DFT results

RuPt (P4/mmm) was studied in HSE06, where its calculated bandgap energy equals 0.00 eV.

Within r2SCAN+rVV10 shifted to the HSE06 gap, CsCrUS4 (P-1) is found to have a real part of the refractive index at 589 nm with the electric field 44° off the a axis of 1.88, a refractive index at 589 nm nearly normal to the ab plane of 2.64 and a 589 nm refractive index along an indicatrix axis inclined at 34° to b of 3.66.

Within r2SCAN, Mn2Co3Al (Cmmm) is found to have a Mn–Co nearest-neighbor distance of 2.44 Å and a Co–Al nearest-neighbor distance of 2.45 Å.

Within HSE06, Al_In–C_O in cubic indium oxide (remark: Al_In–C_O(+6) may not be converged; shallow levels aren't counted) is found to have a highest stable charge state of 6 e.

Neutral Va_Rh in Ga3NiRh2Hf3 (P31m) (27-atom cell) was studied in HSE06, where its DOS within ~0.4 eV of E_F equals 0.397 states/eV per atom.

Ga5InSb3As3 (Pmm2) was studied in r2SCAN, where its D_calc equals 5.463 g/cm3, its mean nearest-neighbour (NN) spacing equals 2.541 Å, its a equals 4.221 Å, its b lattice parameter equals 12.78 Å, its lattice constant c equals 5.935 Å and its mean distance d_avg of the 4 nearest atoms from the Sb site equals 2.680 Å.

EuSi (Cmcm) was studied in r2SCAN, where its B_0 equals 54 GPa.

Within r2SCAN, AlGaPd4Zr2 (P-3m1) is found to have a shear modulus G of 50.5 GPa, a tensile modulus of 137 GPa, a Poisson ratio of 0.36, a D_calc of 8.58 g/cm3, an incompressibility K of 159 GPa and a universal anisotropy index (5G_V/G_R + K_V/K_R − 6) of 0.24.

The (112) surface of In2Hg2Sr (I4/mmm) was studied in r2SCAN, where its work function φ equals 3.65 eV.

Within r2SCAN+U, erbium chromite (ErCrO3) (Pnma) (remark: without LO-TO splitting) is found to have a highest optical phonon frequency at Γ of 707 cm⁻¹.

SnMnNa2Se4 (I-4) (+2.4% uniaxial strain along [001]) was studied in PBEsol, where its V/N equals 28.4 A^3/atom.

Within Boltzmann equation in r2SCAN+U, RuCuAg2O4 (P2/m) (remark: without scattering by spins) is found to have a lattice thermal conductivity anisotropy κ_max/κ_min at 300 K (r2SCAN+U, BTE) of 2.35, a r2SCAN+U BTE phonon thermal conductivity κ_ph in the direction of poorest heat conduction at 300 K of 3.12 W/(m·K) and a r2SCAN+U direction-averaged lattice thermal conductivity κ_L at 300 K of 5.20 W/(m·K).